Computed values

According to r2SCAN meta-GGA, the complex formed by a tungsten vacancy and tungsten-site tantalum (V_W–Ta_W) in 2H-tungsten(IV) sulfide (remark: Ta_W–v_W(-3) may not be converged) has an E_bind (positive if bound) for Ta_W (q = -1) + V_W (q = -2) -> (Ta_W–V_W) (q = -3) of -0.58 eV.
At the r²SCAN+rVV10 level, Ga2SnI6 [R3] shows a convex hull distance ΔE_hull of 0.0 meV atom⁻¹, a crystal binding energy relative to isolated atoms of 2.56 eV atom⁻¹, a density ρ of 4.72 g/cm3 and a formation enthalpy with spin-orbit coupling of -0.516 eV atom⁻¹.